Q: What does HSE03+SOC give for LaTaPO [P4/nmm, no. 129] (remark: without LO-TO splitting)?
A: The maximum zone-center phonon frequency (no LO-TO splitting) is 460 cm^-1.

Q: What does GGA-PBEsol give for ordered GeS$_{0.5}$Te$_{0.5}$ [Cm, no. 8] (+0.5% biaxial strain in the (100) plane) (remark: without LO-TO splitting)?
A: The maximum zone-center phonon frequency (no LO-TO splitting) is 208 cm^-1.

Task: estimate the r²SCAN result for Cs2GeF2Cl4 [I4/mmm] (at 3 GPa) (remark: without LO-TO splitting).
Answer: maximum zone-center phonon frequency (no LO-TO splitting) 572 cm^-1

Q: What does r²SCAN give for KBa$_3$NbO$_6$ [R-3c, no. 167] (remark: without LO-TO splitting)?
A: The maximum zone-center phonon frequency (no LO-TO splitting) is 651 cm^-1.

Task: estimate the BEEF-vdW result for InGeSb2 [R-3m] (remark: without LO-TO splitting).
Answer: maximum zone-center phonon frequency (no LO-TO splitting) 112 cm^-1

Task: estimate the r2SCAN+rVV10 result for TiSnTe$_4$ [P3m1, no. 156] (+1.5% biaxial strain in the (0001) plane, other dimensions held) (remark: without LO-TO splitting).
Answer: maximum zone-center phonon frequency (no LO-TO splitting) 224 cm^-1

Task: estimate the GGA-PBEsol result for VSi2 [P6222] (on the lattice of HfSi2) (remark: without LO-TO splitting).
Answer: maximum zone-center phonon frequency (no LO-TO splitting) 281 cm^-1

Task: estimate the r2SCAN+rVV10 result for ZrMo2O8 [C2/m] (remark: relaxed again to a c axis 8% shorter than its try's; without LO-TO splitting).
Answer: maximum zone-center phonon frequency (no LO-TO splitting) 992 cm^-1